First-principles data

- cubic GeV₄S₈ (F4̄3m): r2SCAN shifted to the HSE06 gap direct optical absorption coefficient α at λ = 589 nm 10 per μm, η_max of an ideal 0.5 μm thick solar cell (direct transitions only) 27.6 %